Simulation summary

Hole-type charge carriers in Ga2GeO5 in Pnnm was studied in r2SCAN with spin–orbit coupling (remark: The holes are so heavy that they may hop rather than move in bands, which the calculation assumes), where its thermoelectric power (TEP) at 900 K with doping of 1e+18 per cubic centimetre equals 834 uV/K, its thermoelectric power (TEP) at 900 K with doping of 1e+19 per cubic centimetre equals 636 uV/K, its thermoelectric power (TEP) at 900 K with doping of 1e+20 per cubic centimetre equals 437 uV/K and its thermoelectric power (TEP) at 900 K with doping of 1e+21 per cubic centimetre equals 241 uV/K.

Within r2SCAN meta-GGA, CdZn4Se4S in Imm2 is found to have an implicit (volume expansion) part of the temperature derivative of the energy gap at 300 K of -0.09 meV/K, a thermal-expansion term of the zero-point band-gap renormalisation of -18 meV and a thermal expansion (TE) correction to the static-lattice bandgap at 300 K of -32 meV.

Within r2SCAN meta-GGA, the Mg_Pb–Pb_Mg double antisite in LaPrMgPb in F-43m (charge: 0) is found to have an energy required to interchange two atoms on nearby lattice sites of -0.26 eV.

Within HSEsol, In2CuTiS4 in Amm2 (on the lattice of In2CuMnS4) is found to have a maximum spin magnetic moment on a single atom of 0.862 Bohr magnetons.

K2BaOsO4 in I-4m2 was studied in r2SCAN meta-GGA, where its m_e* (DOS) equals 0.83 m_0, its effective conduction band density of states (300 K) equals 1.9e+19 per cm³, its separation between the lowest conduction band and the next one of the same spin equals 3.29 eV, its exchange splitting between the conduction band minima of the two spin channels equals 0.58 eV, its valence-band hole effective mass equals 14 m_0 and its density-of-states mass m_d* for holes equals 14 m_0.

Gd(HF)(BF4)2F in P21/m was studied in r2SCAN meta-GGA, where its energy above hull (E_hull) equals 0.0 meV/atom, its cohesive energy (E_coh) equals 5.22 eV atom⁻¹ and its crystallographic density D_x equals 3.81 g cm⁻³.

Within HSE06 with spin–orbit coupling, holes in BaHf(BO3)2 in R-3c is found to have a maximum S²σ/τ at 300 K of 8.7 ×10¹⁰ W/(m K² s), a maximum S²σ/τ at 600 K of 19 ×10¹⁰ W/(m K² s) and a maximum S²σ/τ at 900 K of 26 ×10¹⁰ W/(m K² s).

the KCdCl3 (001) surface in Pnma (Cl-terminated, with Cd beneath, from the bulk band edges) was studied in r2SCAN+rVV10, where its valence band maximum below the vacuum level equals 8.20 eV.

Cs4CdSb2 in R-3m was studied in r2SCAN+rVV10, where its effective hole mass parallel to the ab plane equals 1.6 m_0 and its m_h* along c equals 1.7 m_0.

Within r2SCAN meta-GGA, VCoRhGa in F-43m is found to have a λ_dip (reflectance) of 440 nm and a dip reflectivity R_dip of 58 %.

Within r2SCAN+rVV10, the 121Sb nuclear gamma resonance (NGR) spectrum of KAgSbBr5 in C2/c is found to have a Sb Mössbauer isomer shift with respect to InSb of -9.60 mm/s, a nuclear quadrupole coupling constant of antimony of -2.69 mm/s, a V_zz at the Sb nucleus of 6.13 ×10²¹ V/m² and a η_Q(Sb) of 0.51.

Within HSE06 hybrid DFT, the K2(OH)Br (100) surface in P21/m (H-terminated, with Br beneath, from the bulk band edges) is found to have a valence band maximum below the vacuum level of 6.26 eV.

Within MACE-MPA-0 (machine-learned potential), Ag2Sb2MnTe6 in C2/m is found to have a formation enthalpy of -0.13 eV atom⁻¹.

Within r2SCAN meta-GGA, Mg2SnN in P63/mmc is found to have a V_zz at the N nucleus of 2.36 ×10²¹ V/m², a η_Q(N) of 0.00, a size of the N NMR quadrupolar coupling C_Q of 1.17 MHz and a highest ν_NQR(N) of 0.874 MHz.

Within r2SCAN with HSE06 band edges, TiB2 in contact with InGaAs2(110) (remark: this method failed a lab check: a barrier's change between two contacts on one III–V crystal; this method failed a lab check: a barrier's change between two nitrides or other such compounds on Si or Ge) is found to have a φ_Bp of 0.83 eV.

Within r2SCAN meta-GGA, Hf4TiIn in C2/m is found to have a shortest Hf–Hf distance of 3.04 angstrom, a shortest Hf–In distance of 3.08 angstrom and a shortest Hf–Ti distance of 3.08 angstrom.

Within r2SCAN+rVV10, WMo3Te2Se6 in P-6m2 is found to have an average W Bader charge of 1.19 e, an average Mo Bader charge of 0.92 e, an average Te Bader charge of -0.29 e and an average Se Bader charge of -0.56 e.

Within GGA-PBEsol, Zr4MnFe3 in P4/mmm is found to have a formation enthalpy of -0.20 eV atom⁻¹.

NbMn2 Laves phase was studied in vdW-DF-cx, where its volume equals 12.8 Å³/atom.

the CsCuUSe3 (100) surface in Cmcm (CsCuUSe3-terminated, with CsCuUSe3 beneath) was studied in r2SCAN+rVV10, where its μ_loc (topmost U atoms) equals 2.48 Bohr magnetons.

RbCeZnTe3 in Cmcm was studied in r2SCAN+rVV10, where its energy above hull (E_hull) equals 6 meV/atom, its cohesive energy (E_coh) equals 3.68 eV atom⁻¹, its crystallographic density D_x equals 5.23 g cm⁻³ and its formation enthalpy with spin-orbit coupling equals -1.274 eV atom⁻¹.

1L-HfS2/1L-SbI3 was studied in r2SCAN+rVV10, where its interlayer binding energy equals 11.19 meV/Å^2, its interlayer spacing equals 3.543 angstrom and its interfacial dipole equals 0.079 eV.

Within MACE-MPA-0+D3(BJ) (machine-learned potential), Cu2GaAlTe2Se2 in C2 is found to have a formation enthalpy of -0.37 eV atom⁻¹.

Within r2SCAN+U+rVV10, the CsBiMnCl6 (2-1-14) surface in P312 (remark: perhaps lowered by a distortion) is found to have a surface energy γ of 0.25 J/m^2.

Within r2SCAN+rVV10, the (112) surface of Ca4In2O in I41/amd is found to have a surface energy γ of 0.86 J/m^2.

Gd(SH)S in P21/m was studied in r2SCAN meta-GGA, where its V_zz at the Gd nucleus equals -2.71 ×10²¹ V/m², its η_Q(Gd) equals 0.12, its size of the Gd NMR quadrupolar coupling C_Q equals 83.3 MHz, its highest ν_NQR(Gd) equals 41.7 MHz, its V_zz at the H nucleus equals 2.20 ×10²¹ V/m² and its η_Q(H) equals 0.01.

Within r2SCAN meta-GGA, the (010) surface of Fe4GaAl3 in Pmmm is found to have a surface energy γ of 1.81 J/m^2.

Within r2SCAN+rVV10, C20H20Cl2CoN4O10 in P-1 is found to have a size of the Cl NMR quadrupolar coupling C_Q of 2.72 MHz and a highest ν_NQR(Cl) of 1.37 MHz.

Within r2SCAN meta-GGA, Ge3N4 in I-43d is found to have a V_zz at the Ge nucleus of 0.23 ×10²¹ V/m², a η_Q(Ge) of 0.00, a size of the Ge NMR quadrupolar coupling C_Q of 1.09 MHz, a highest ν_NQR(Ge) of 0.182 MHz, a V_zz at the N nucleus of -8.69 ×10²¹ V/m² and a η_Q(N) of 0.00.

CrAs4 in C2/c was studied in r2SCAN meta-GGA, where its shear modulus μ equals 48.7 GPa, its Young modulus equals 114 GPa, its Poisson's ratio equals 0.17, its crystallographic density D_x equals 5.79 g cm⁻³, its bulk modulus B equals 56.6 GPa and its universal anisotropy index (5G_V/G_R + K_V/K_R − 6) equals 0.68.

Na3CeV2Se6 in C2/m was studied in r2SCAN meta-GGA, where its ħω_p equals 0.38 eV, its rms band velocity at the Fermi level equals 0.57 ×10⁵ m/s, its ρ_0λ product equals 216 ×10⁻¹⁶ Ω m², its ħω_p,min equals 0.27 eV, its ħω_p (max) equals 0.47 eV and its resistivity scaling figure of merit ρλ for the best axis equals 141 ×10⁻¹⁶ Ω m².

Within r2SCAN meta-GGA, Ca2Al2O5 in Fmmm (at 600 K) is found to have a lattice heat conductivity of 3.2 W/m·K, an isotopically pure lattice thermal conductivity of 3.2 W/m·K, a lattice thermal conductivity including grain-boundary scattering (100 nm grains) of 2.8 W/m·K, a lattice thermal diffusivity of 0.96 mm²/s, a ρc_v of 3.32 MJ/(m³ K) and a heat-capacity-weighted anharmonic phonon linewidth as a percentage of frequency of 7.4.